- PtCoCu$_{4}$Ni$_{2}$ in P4/mmm, tetragonal: DFT (PBE) volume of the conventional unit cell 96.84 Å³, number of formula units Z 1
- Ta2NiSi2 in C2/m: r²SCAN+rVV10 volume of the conventional unit cell 138.4 Å³, number of atoms in the cell 10
- Zr$_{5}$Sb$_{3}$N in P6$_{3}$/mcm, hexagonal: DFT (r2SCAN) volume of the conventional unit cell (Z = 2) 354.6 Å³
- SnGeSi in P$\bar{3}$m1, trigonal: DFT (r2SCAN) volume of the conventional unit cell (Z = 2) 153.6 Å³, volume per atom 25.61 Å³
- TiVH3 in P4/nmm: DFT (r2SCAN) volume of the conventional unit cell (10 atoms) 73.60 Å³
- Nb$_{7}$Sn in Fmmm, orthorhombic: DFT (r2SCAN) volume of the conventional unit cell (64 atoms) 1216 Å³
- SbCrNbO$_{6}$ in P321, trigonal: PBE+U volume of the conventional unit cell (Z = 3) 335.1 Å³, volume per atom 12.41 Å³
- Fe$_{2}$Co$_{3}$PtNi$_{2}$ in Pmm2, orthorhombic: HSE12s (remark: doubtful: the cell isn't fully relaxed) volume of the conventional unit cell (Z = 1) 107.4 Å³, volume per atom 13.43 Å³